Q: What does r²SCAN+rVV10 give for SrSbH (P2_1/m)?
A: The electric field gradient V_zz at the Sb site is -45.92 10²¹ V/m², the asymmetry parameter of the electric field gradient at the antimony site is 0.13 and the position of the highest-frequency Sb-121 NQR line is 180.2 MHz.